Calculations on MgPdAu6 (I4/mmm, #139) (ε_biax = -2.4% in the (001) plane) with TPSS (remark: doubtful) yield an energy difference ΔE with respect to the unstrained lattice of 7.928 meV/atom.

With r2SCAN, we obtain for a nearest-neighbor Te_P–Si_Ga pair in GaP a charge-state transition level (2+/0) referenced to the VBM of 1.21 eV.

With r2SCAN, we obtain for Ru2O5 (C2/m, #12) (at a temperature of 300 K) an intragranular κ_lat along the a axis (grain size 100 nm) of 11 W/(m·K), a κL along b in a single 100 nm grain of 20 W/(m·K) and a single-grain lattice thermal conductivity κl (c axis, 100 nm grain) of 17 W/(m·K).

Calculations on TaRh5Ga4 (P4/mmm, #123) with MACE-MPA-0 (machine-learned potential) yield a bulk modulus of 195 GPa.

Calculations on Ca2Nb2O7 (C2/m) with r2SCAN yield a shortest Nb–O bond length of 1.83 Å and a shortest Ca–O bond length of 2.28 Å.

With r2SCAN+U, we obtain for ZnWF6 (R-3) a Zn 3d orbital occupancy per atom of 10, a barycentre of the filled part of the Zn 3d band referenced to the valence band edge Ev of -5.06 eV, a W 5d orbital occupancy per atom of 3.3, a barycentre of the filled part of the W 5d band referenced to the valence band edge Ev of -3.92 eV, a F 2p orbital occupancy per atom of 5.6 and a barycentre of the filled part of the F 2p band referenced to the valence band edge Ev of -5.18 eV.

With r2SCAN+rVV10, we obtain for C12H8Br2MnN4 (Pnnm, #58) a magnetic moment per atom of 0.00 μB/atom.

With r2SCAN+U, we obtain for Tutton salt Tl2Cu(SO4)2·6H2O a Cu-projected spin moment magnitude from a calculation with spin-orbit coupling of 0.78 μB and a net spin moment with SOC of 1.00 μB per formula unit.

With HSE06, we obtain for Pt7Ga (Fm-3m, #225) (remark: doubtful: it includes the strain energy of another functional's geometry) a ΔHf of -0.29 eV per atom.

Calculations on LuCo(CO3)2 (R-3, #148) with HSE06 yield a largest magnitude of the magnetisation integrated over one Co-centred atomic sphere of 1.88 μB.

With r2SCAN, we obtain for La8Zn2Al (C2/m, #12) an ωp of 2.50 eV, an rms electron group velocity at EF of 2.80 ×10⁵ m/s, a ρ·λ of 23.4 ×10⁻¹⁶ Ω m², a lowest Drude plasma frequency of 2.30 eV, a largest principal plasma frequency of 2.80 eV and an electrical resistivity times electron mean free path (ρ·λ) for transport along the best axis of 19.6 ×10⁻¹⁶ Ω m².

Calculations on a NiAl (110)/TaB2 (10-11) stack with r2SCAN+rVV10 yield a work of separation W_sep of 2.85 J/m², a shortest interfacial contact distance of 1.99 Å and a junction contact potential of 0.416 eV.

With r2SCAN, we obtain for Mg4Pd2Pt (R-3m, #166) an unscreened free-carrier plasma energy ħω_p of 5.87 eV, an unscreened plasma energy (minimum over polarisation directions) of 5.80 eV, a position of the lowest plasmon resonance of 14.00 eV, a plasmonic figure of merit −ε′/ε″ at 633 nm of 1.0, an αs (opaque sample) of 27 % and a luminous transmittance of a 10 nm thick film of 35 %.

Calculations on p-type transport in CuP10 (P-1, #2) with r2SCAN + spin-orbit coupling (remark: The undoped crystal's own electrons and holes change the coefficient by 10 μV/K or more up to 10¹⁸ per cm³ at 900 K, and the second set's often at heavier doping and lower temperature too. Those values hang on the gap, and on giving electrons and holes the same relaxation time. r2SCAN usually makes a gap too narrow. HSE06 gives these bands a gap of 1.67 eV) yield an absolute Seebeck coefficient S(T = 900 K) at doping level N = 1e+18 cm⁻³ of 535 μV K⁻¹, an absolute Seebeck coefficient S(T = 900 K) at doping level N = 1e+19 cm⁻³ of 488 μV K⁻¹, an absolute Seebeck coefficient S(T = 900 K) at doping level N = 1e+20 cm⁻³ of 290 μV K⁻¹ and an absolute Seebeck coefficient S(T = 900 K) at doping level N = 1e+21 cm⁻³ of 85 μV K⁻¹.

Calculations on La3CTe (Pnma, #62) with r2SCAN+rVV10 yield a shortest La–C bond length of 2.47 Å and a shortest La–Te bond length of 3.34 Å.

Calculations on SrAg4Sn2 (P42/mnm, #136) with r2SCAN yield an ωp of 4.23 eV, an rms electron group velocity at EF of 5.70 ×10⁵ m/s, a ρ·λ of 16.9 ×10⁻¹⁶ Ω m², a lowest Drude plasma frequency of 3.83 eV, a largest principal plasma frequency of 4.93 eV and an electrical resistivity times electron mean free path (ρ·λ) for transport along the best axis of 13.2 ×10⁻¹⁶ Ω m².

With r2SCAN with HSE06 band edges, we obtain for TiSi2/InAlAs2 (110) (remark: this method failed a lab check: a barrier's change between two contacts on one III–V crystal; this method failed a lab check: a barrier's change between two nitrides or other such compounds on Si or Ge) an electron Schottky barrier of 0.544 eV and a hole Schottky barrier of 0.816 eV.

Calculations on YbOCl (R-3m, #166) with r2SCAN+rVV10 yield a magnitude of CQ(Cl) of 4.02 MHz and a highest pure quadrupole resonance frequency of chlorine of 2.01 MHz.

With r2SCAN, we obtain for Sr2Au4Zn3Al (P-4m2, #115) a computed energy gap of 0.00 eV.

Calculations on a Si_Ga center in CuPt-ordered InGaP2 with r2SCAN with HSE06 band edges yield a charge-state transition level (1+/0) referenced to the VBM of 1.47 eV and a charge-state transition level (1+/0) under the CBM of 0.01 eV.

Calculations on P (Cmme, #67) with OFR2 yield an average DOS within approximately ±0.4 eV of the Fermi level of 0.468 states/eV per atom.

Calculations on BaGe7P12(10-11) (R-3, #148) (Ba termination above Ge and, on the other side, Ge termination above P) with r2SCAN yield a surface energy γ̄ (mean of top and bottom surfaces) of 0.58 J/m² and a tensile surface stress averaged over both faces and all in-plane directions of 0.3 N/m.

With r2SCAN, we obtain for UB2C (R-3m, #166) a mean atoms-in-molecules (AIM) basin volume for U of 18.1 Å^3, a mean atoms-in-molecules (AIM) basin volume for B of 7.4 Å^3 and a mean atoms-in-molecules (AIM) basin volume for C of 12.4 Å^3.

Calculations on Ba2Mo2NO5 (P4/mmm) with r2SCAN yield a V/N of 13.2 Å³ per atom.

With r2SCAN and r2SCAN+rVV10, we obtain for La2SnSe4 (C2/m, #12) a static εr of 60.0.

Calculations on CsRbHgF6 (P3m1, #156) with r2SCAN shifted to the HSE06 gap yield a static index of refraction (electronic only) of 1.78, a clamped-ion dielectric permittivity ε(∞) of 3.17, a refractive index n (λ = 589 nm) of 1.90, a long-wavelength birefringence of 0.085, a birefringence at 589 nm of 0.136 and a photon energy hν at the 1 per micron onset of direct absorption of 2.59 eV.

Calculations on Fr2Np2O7 (C2/m, #12) with r2SCAN+U yield a Np-projected spin moment magnitude from a calculation with spin-orbit coupling of 0.80 μB.

With r2SCAN+rVV10 shifted to the HSE06 gap, we obtain for C8H21O4PS (P-1, #2) a static index of refraction (electronic only) of 1.58, a clamped-ion dielectric permittivity ε(∞) of 2.50, a refractive index n (λ = 589 nm) of 1.59, a long-wavelength birefringence of 0.023, a birefringence at 589 nm of 0.023 and an Abbe coefficient of 72.

Calculations on MgZrPdAg (F-43m, #216) with r2SCAN yield a ΔHf of -0.41 eV per atom.

With r2SCAN, we obtain for C36 HfZn2(10-10) (Hf4Zn2 termination above 2 Zn) a vacuum work function of 3.74 eV.

Calculations on Rb3TeSe2 (P-62m, #189) with r2SCAN+rVV10 yield a mean atoms-in-molecules (AIM) basin volume for Rb of 30.9 Å^3, a mean atoms-in-molecules (AIM) basin volume for Te of 53.4 Å^3 and a mean atoms-in-molecules (AIM) basin volume for Se of 43.8 Å^3.

Calculations on LaRuGe (P4/nmm, #129) with r2SCAN yield a reflectance trough wavelength of 470 nm and a reflectance at the dip of 41 %.